DFT results

- Fm-3m TbAs(100) on R-3m Ba3As2O8(0001): r2SCAN+rVV10 with HSE06 band edges (remark: this method failed a lab check: a barrier's change between two metals on one substrate; 4f levels left out) Schottky barrier to the conduction band 1.91 eV, Schottky barrier to the valence band 4.36 eV
- Co2Pt2Ni3 (C2/m), +2.4% uniaxial strain along [010], other dimensions held: HSE03 D(E) averaged from about 0.2 eV below to about 0.2 eV above E_F 0.353 states/eV per atom, spin polarization near the Fermi level -37.88 %, largest single-site spin moment (m_max) 2.330 μB, total energy per atom referenced to zero strain 8.635 meV/atom, σ_uniaxial (tensile > 0) 0.837 GPa
- Li₃Zr₄F₁₉ (P-1): r2SCAN shifted to the HSE06 gap long-wavelength refractive index 1.49, high-frequency dielectric constant ε_∞ 2.23, RI at 589 nm 1.50, long-wavelength birefringence 0.024, Δn(589 nm) 0.025, V-number 77
- Mg₃Ni₄Ge₄ (Immm): r2SCAN wavelength of the reflectance dip 390 nm, reflectivity at the dip 44 %
- Eu3GaO6 (Cmc21): r2SCAN Eu-projected mean phonon frequency 139 cm⁻¹, Ga-projected mean phonon frequency 246 cm⁻¹, O-projected mean phonon frequency 391 cm⁻¹
- Ge5SSe2Te2 (Cm): PET-MAD-S 1.6 (machine-learned potential) lowest zone-center optical phonon frequency (negative if imaginary) 44.18 cm⁻¹
- Hf₂Co₃Si₅ (Cmc2₁): r2SCAN plasma energy ħω_p 2.40 eV, square root of the mean-square Fermi velocity 3.28 ×10⁵ m/s, interconnect figure of merit ρλ 29.9 ×10⁻¹⁶ Ω m², ω_p,min 1.11 eV, highest plasma frequency ω_p in any direction 3.61 eV, resistivity × MFP along the best axis 13.7 ×10⁻¹⁶ Ω m²
- Fe7InN2 (Fm-3m), +0.75% biaxial strain in the (001) plane: PBEsol calculated density 8.244 g/cm³, ⟨d_NN⟩ 2.039 Å, shortest center-to-vertex distance in the In coordination polyhedron 2.664 Å, distance from In to its farthest first-shell neighbor 2.679 Å, lattice strain perpendicular to the (001) planes -0.429 %
- a-Hf₃₃.₃₃O₆₆.₆₇, Si at the Hf position (Si_Hf): HSE06 (remark: this method failed its lab check; a learned potential made the glass) standard deviation of the (+1/0) charge transition level above the VBM across sites 0.32 eV, standard deviation of the (0/-2) charge transition level above the VBM across sites 0.33 eV
- Ta₃W₂Mo₃P₈ (Pm), neutral P vacancy (V_P) (site 8 of 8), 32 atoms/cell: PBEsol D(E) averaged from about 0.4 eV below to about 0.4 eV above E_F 0.453 states/eV per atom
- SrLaO₂(O₂) (Cm), (100) surface plane, terminated by O over La: r2SCAN electron work function 3.38 eV
- FePdF₄ (Cmmm): r2SCAN+U calculated density 5.03 g/cm³, E_hull (compound itself excluded from the hull) 143 meV/atom